Simulation summary

Formula & Symmetry & Case & Method & Maximum PF/τ at room temperature [×10¹⁰ W/(m K² s)] & Maximum PF/τ at 600 K [×10¹⁰ W/(m K² s)] & Maximum PF/τ at 900 K [×10¹⁰ W/(m K² s)] \\
\hline
AuGeAs & C2 & holes & HSE06 + spin-orbit coupling & 16 & 55 & 99 \\